Computed values

PBEsol+U+V (U and V by linear response) gives triclinic nickel metavanadate (element: Ni) a largest magnetic moment on any atom calculated with PBEsol+U+V of 1.70 μB.